First-principles data

## monoclinic SrSAt (space group C2/m)
r2SCAN+rVV10 results
mean atomic volume: 36.8 Å3/atom